Cu$_{2}$Zn$_{8}$Ga [C2/m, no. 12]; r2SCAN; ΔE$_{f}$ 0.06 eV/atom
Na$_{2}$SrCdCl$_{6}$ [Fm$\bar{3}$m, no. 225]; PBEsol; wavenumber of the lowest-lying optical phonon at the Brillouin zone centre (negative if imaginary) -94.87 1/cm; direction-averaged optical dielectric constant 2.734; directionally averaged long-wavelength refractive index 1.653; refractive index difference n$_{e}$ − n$_{o}$ 0.000
Ti$_{3}$Ag$_{2}$ [I4/mmm, no. 139], Zn replacing Ag ($\mathrm{Zn_{Ag}}$), substitution level 1/18; HSE06 (remark: doubtful: the cells may differ in a second way, such as a distortion that only some of them made, so their differences needn't come from the stated change); density of states within about 0.4 eV of the Fermi energy 0.618 states/eV per atom
TlAg$_{2}$NiF$_{8}$ [P2/m, no. 10]; HSE06; theoretical min. direct gap 0.51 eV; theoretical SOC-corrected band gap 0.51 eV
YTaRu$_{2}$ [Fm$\bar{3}$m, no. 225]; r2SCAN; elongation of the equilibrium morphology 1; Wulff shape flatness 1; average surface energy γ$_{avg}$ of the Wulff particle 1.932 J m⁻²; formation energy at a particle size of 5 nm -0.104 eV/atom; sphericity (Wulff construction) 0.94
TlSmSe$_{2}$(0001) [R$\bar{3}$m, no. 166], a half-occupied layer of Tl termination above Se; r2SCAN+rVV10; surface energy per unit area 0.33 J m⁻²
LaTaGe$_{3}$ [P6$_{3}$/mmc, no. 194]; r2SCAN; mean Bader basin volume V$_{Bader}$ of La 21.5 Å³; mean Bader basin volume V$_{Bader}$ of Ta 16.4 Å³; mean Bader basin volume V$_{Bader}$ of Ge 21.8 Å³
Ni$_{2}$Pd$_{3}$Cu [P$\bar{3}$m1, no. 164], double counting: fixed, bands: pbesol, kelvin: 600; PBEsol+DMFT at 600 K with a fixed double counting, paramagnetic; band gap of the paramagnetic state from DMFT 0.0 eV; m*/m$_{DFT}$ from DMFT 2.32; DMFT Sommerfeld coefficient C$_{el}$/T per formula unit 80.8 mJ/(mol K²); largest PM-state long-lived site magnetic moment along one axis calculated with DMFT 0.65 Bohr magnetons; maximum root-mean-square z component of the instantaneous local moment in DMFT 1.06 Bohr magnetons
Rh2Zr2O7 [Fd-3m]; r2SCAN; electric field gradient (EFG) V$_{zz}$ at rhodium nuclei -6.39 ×10²¹ V/m²; Rh-site field-gradient asymmetry parameter 0.00; electric field gradient (EFG) V$_{zz}$ at zirconium nuclei 0.57 ×10²¹ V/m²; Zr-site field-gradient asymmetry parameter 0.00; modulus of the zirconium nuclear quadrupole coupling e²Qq/h 2.42 MHz; frequency of the uppermost Zr NQR line 0.725 MHz
Nb$_{3}$Rh/O-terminated diamond (111) stack; r2SCAN; γ$_{int}$ -4.17 J m⁻²
RuAu [P-3m1]; HSE06; Debye temperature (elastic) 274.6 K
YZrSbO6 [P-31c]; r2SCAN; shear modulus 73.0 GPa; Young's modulus (Y) 189 GPa; lateral contraction ratio ν 0.29; density ρ 5.52 g/cm^3; K 145 GPa; universal anisotropy 0.50